According to r2SCAN, Ag4Zn2Ga (space group Cmmm) has an average Ag Bader charge of -0.15 e, an average Zn Bader charge of 0.27 e and an average Ga Bader charge of 0.08 e.